Computed values

Calculations on AuPd2Ac2 (Cmmm, no. 65) with DFT-r2SCAN yield a zz component of the Ac electric-field-gradient tensor in its principal axis system of 17.0 ×10²¹ V/m², an electric field gradient asymmetry η at the actinium nucleus of 0.47, a zz component of the Pd electric-field-gradient tensor in its principal axis system of 13.4 ×10²¹ V/m², an electric field gradient asymmetry η at the palladium nucleus of 0.93, a magnitude of the Pd quadrupole coupling constant of 213 MHz and a Pd NQR frequency ν_NQR (highest line) of 57.0 MHz. Calculations on ZnCuY (C2/m, no. 12) with DFT-r2SCAN yield a L* value of 80, an a* of 2, a b* coordinate in CIELAB colour space of 12 and a CIELAB chroma C* of 12.